DFT results

Cs$_6$AuBr$_2$Cl$_3$ (C2/m) by r²SCAN+rVV10 => mean electron mass 0.89 m_e